DFT results

We ran r²SCAN + SOC on electrons in BaBOF3 in P21/c and found that its Seebeck coefficient at 600 K (doping 1e+18 per cm³) is -533 μV/K, its Seebeck coefficient at 600 K (doping 1e+19 per cm³) is -339 μV/K, its Seebeck coefficient at 600 K (doping 1e+20 per cm³) is -175 μV/K and its Seebeck coefficient at 600 K (doping 1e+21 per cm³) is -106 μV/K. We ran HSE06 + SOC on conduction-band electrons in SnTiO$_{4}$ in I4$_{1}$md, #109 and found that its Seebeck coefficient at 600 K (doping 1e+18 per cm³) is -598 μV/K, its Seebeck coefficient at 600 K (doping 1e+19 per cm³) is -401 μV/K, its Seebeck coefficient at 600 K (doping 1e+20 per cm³) is -212 μV/K and its Seebeck coefficient at 600 K (doping 1e+21 per cm³) is -72 μV/K. We ran HSE06 + SOC on valence-band holes in CdY$_{2}$Ge$_{2}$ in P4/mbm, #127 and found that its Seebeck coefficient at 600 K (doping 1e+18 per cm³) is 1 μV/K, its Seebeck coefficient at 600 K (doping 1e+19 per cm³) is 1 μV/K, its Seebeck coefficient at 600 K (doping 1e+20 per cm³) is 1 μV/K and its Seebeck coefficient at 600 K (doping 1e+21 per cm³) is 2 μV/K. When electrons in ThAgPO in P4/nmm is calculated with HSE06 + SOC, the Seebeck coefficient at 600 K (doping 1e+18 per cm³) is -268 μV/K, the Seebeck coefficient at 600 K (doping 1e+19 per cm³) is -202 μV/K and the Seebeck coefficient at 600 K (doping 1e+20 per cm³) is -72 μV/K. We ran r²SCAN + SOC on conduction-band electrons in Mg$_{3}$Ba$_{2}$F$_{10}$ in C2/m, #12 and found that its Seebeck coefficient at 600 K (doping 1e+18 per cm³) is -499 μV/K, its Seebeck coefficient at 600 K (doping 1e+19 per cm³) is -303 μV/K and its Seebeck coefficient at 600 K (doping 1e+20 per cm³) is -128 μV/K. We ran r²SCAN + SOC on valence-band holes in AgCaSeF in P4/nmm, #129 and found that its Seebeck coefficient at 600 K (doping 1e+18 per cm³) is 697 μV/K, its Seebeck coefficient at 600 K (doping 1e+19 per cm³) is 500 μV/K, its Seebeck coefficient at 600 K (doping 1e+20 per cm³) is 307 μV/K and its Seebeck coefficient at 600 K (doping 1e+21 per cm³) is 137 μV/K. We ran r²SCAN + SOC on conduction-band electrons in Sn$_{2}$In$_{2}$CuAgS$_{8}$ in Imm2, #44 (remark: The undoped crystal's own electrons and holes change the coefficient by 10 μV/K or more up to 10¹⁸ per cm³ at 900 K, and the second set's often at heavier doping and lower temperature too. Those values hang on the gap, and on giving electrons and holes the same relaxation time. r2SCAN usually makes a gap too narrow. HSE06 gives these bands a gap of 1.38 eV) and found that its Seebeck coefficient at 600 K (doping 1e+18 per cm³) is -419 μV/K, its Seebeck coefficient at 600 K (doping 1e+19 per cm³) is -242 μV/K and its Seebeck coefficient at 600 K (doping 1e+20 per cm³) is -140 μV/K. When conduction-band electrons in Ti$_{4}$BaO$_{9}$ in Pmmn, #59 is calculated with HSE06 + SOC, the Seebeck coefficient at 600 K (doping 1e+18 per cm³) is -708 μV/K, the Seebeck coefficient at 600 K (doping 1e+19 per cm³) is -510 μV/K, the Seebeck coefficient at 600 K (doping 1e+20 per cm³) is -314 μV/K and the Seebeck coefficient at 600 K (doping 1e+21 per cm³) is -138 μV/K.